HSE predicts that Ba2Ge2AsP3 (C2) (-1.6% uniaxial strain along [001]) has a longest distance from P to its first shell of neighbours of 2.339 Å and a mean transverse strain of 0.624 %.